When HfNCl on GaGeTe is calculated with HSE06 with r2SCAN's spin-orbit shift, the calculated lower sheet's gap is 1.585 eV and the calculated upper sheet's gap is 3.373 eV.
We ran HSE06 with r2SCAN's spin-orbit shift on WTeSe on MoS2 and found that its calculated lower sheet's gap is 2.07 eV and its calculated upper sheet's gap is 1.49 eV.
When HfNBr on GaGeTe is calculated with HSE06 with r2SCAN's spin-orbit shift, the calculated lower sheet's gap is 1.585 eV and the calculated upper sheet's gap is 2.972 eV.
We ran HSE06 with r2SCAN's spin-orbit shift on a W₀.₇₅Mo₀.₂₅Se₂/SnSe heterobilayer and found that its calculated lower sheet's gap is 1.51 eV and its calculated upper sheet's gap is 1.74 eV.
We ran HSE06 with r2SCAN's spin-orbit shift on a Bi₂Te₂S/SnS₂ heterobilayer and found that its calculated lower sheet's gap is 2.46 eV.
We ran HSE06 with r2SCAN's spin-orbit shift on a GaGeTe/ZrNCl heterobilayer and found that its calculated lower sheet's gap is 2.881 eV and its calculated upper sheet's gap is 1.585 eV.
When a MgAl₂S₄/PtTe₂ heterobilayer is calculated with HSE06 with r2SCAN's spin-orbit shift, the calculated lower sheet's gap is 0.646 eV and the calculated upper sheet's gap is 3.02 eV.
We ran HSE06 with r2SCAN's spin-orbit shift on a GaS/phosphorene heterobilayer and found that its calculated lower sheet's gap is 1.554 eV and its calculated upper sheet's gap is 3.297 eV.
We ran HSE06 with r2SCAN's spin-orbit shift on a Sb₂Te₃/SiH heterobilayer and found that its calculated lower sheet's gap is 2.91 eV and its calculated upper sheet's gap is 0.718 eV.
We ran HSE06 with r2SCAN's spin-orbit shift on HfSe2 on Mo0.75W0.25S2 and found that its calculated lower sheet's gap is 2.06 eV and its calculated upper sheet's gap is 1.13 eV.
We ran HSE06 with r2SCAN's spin-orbit shift on InOBr on WTeSe and found that its calculated lower sheet's gap is 1.49 eV and its calculated upper sheet's gap is 3.65 eV.
We ran HSE06 with r2SCAN's spin-orbit shift on a ZrSeS/WSSe heterobilayer and found that its calculated lower sheet's gap is 1.90 eV and its calculated upper sheet's gap is 1.38 eV.
We ran HSE06 with r2SCAN's spin-orbit shift on a MoTeS/W₀.₇₅Mo₀.₂₅S₂ heterobilayer and found that its calculated lower sheet's gap is 2.05 eV and its calculated upper sheet's gap is 1.49 eV.
We ran HSE06 with r2SCAN's spin-orbit shift on BiOCl on MoS2 and found that its calculated lower sheet's gap is 2.07 eV and its calculated upper sheet's gap is 3.51 eV.